Calculated properties

r2SCAN meta-GGA gives a (201)-oriented surface of La₂MgO₄ in Pbam a surface ionization energy of 3.89 eV.

HSE06 hybrid DFT predicts that a (010)-oriented surface of ScRhO₃ in P2₁/c (terminated by half a plane of O over Sc₂O₂, from the bulk band edges) has a surface ionization energy of 6.27 eV.

r2SCAN meta-GGA gives a (10-11)-oriented surface of Sr₆Rh₅O₁₅ in R32 (terminated by half a plane of O over O, from the bulk band edges) a surface ionization energy of 4.78 eV.

r²SCAN+D4 gives a (100)-oriented surface of As₂Se₃ in Pnma a surface ionization energy of 5.28 eV.

r²SCAN+rVV10 predicts that a (001)-oriented surface of BaCdS₂ in Pnma (terminated by S over Cd, from the bulk band edges) has a surface ionization energy of 6.08 eV.

r²SCAN+rVV10 gives a (001)-oriented surface of Rb₂WS₄ in Pnma (terminated by Rb over 2 S, from the bulk band edges) a surface ionization energy of 5.19 eV.

HSE06 hybrid DFT predicts that the (110) surface of SnGeO4 in Cmmm (ending in O over Ge, from the bulk band edges) has a surface ionization energy of 8.95 eV.

r2SCAN meta-GGA gives a (110)-oriented surface of MgNb₂O₆ in P4₂/mnm (terminated by 2 O over O, from the bulk band edges) a surface ionization energy of 7.58 eV.

r²SCAN+rVV10 gives a (100)-oriented surface of AgVP₂S₆ in P2/c (terminated by S over 2 S, from the bulk band edges) a surface ionization energy of 6.11 eV.

HSE06 hybrid DFT predicts that a (1110)-oriented surface of Mg₂Zn₃SeS₄ in I-4m2 (terminated by Mg₂Zn₃SeS₄ over Mg₂Zn₃SeS₄, from the bulk band edges) has a surface ionization energy of 6.84 eV.

r²SCAN+rVV10 gives the (201) surface of Bi3Se4Br in C2/m a surface ionization energy of 5.61 eV.

HSE06 hybrid DFT predicts that a (103)-oriented surface of MnAl₂Te₄ in I-42m (terminated by Te over Al, from the bulk band edges) has a surface ionization energy of 6.11 eV.

HSE06 hybrid DFT gives the (001) surface of CuGa4AlTe8 in P-42m (ending in half a plane of Cu over 2 Te, from the bulk band edges) a surface ionization energy of 5.28 eV.

r2SCAN meta-GGA predicts that the (001) surface of AgVOF4 in P21/c (ending in F over F, from the bulk band edges) has a surface ionization energy of 8.24 eV.

r²SCAN+rVV10 gives a (100)-oriented surface of rock-salt NaBr (terminated by NaBr over NaBr, from the bulk band edges) a surface ionization energy of 6.58 eV.

r²SCAN+U predicts that a (10-14)-oriented surface of AgCoF₃ in R-3c (terminated by F over AgCoF, from the bulk band edges) has a surface ionization energy of 6.59 eV.